Calculated properties

r²SCAN+rVV10 predicts that KYTe2 (R-3m) has a basal-plane hole effective mass of 0.38 m0 and a hole effective mass along c of 2.3 m0.

r²SCAN+rVV10 predicts that Ba2Ca2Bi2Se (I4/mmm) has a basal-plane hole effective mass of 0.94 m0 and a hole effective mass along c of 0.26 m0.